1. Ca₃(CN₂)S₂ [#164]: r²SCAN total magnetization per formula unit 0.00 μB
2. Zn₂CrGe₂ [#44]: RPBE (remark: another spin order may be lower) total magnetization per formula unit 3.66 μB
3. MnTiCl₆ [#148]: TASK (remark: another spin order may be lower) total magnetization per formula unit 5.00 μB
4. AgSmS₂ [#166]: SCAN+rVV10 (remark: other calculations of this phase find no net moment) total magnetization per formula unit 5.00 μB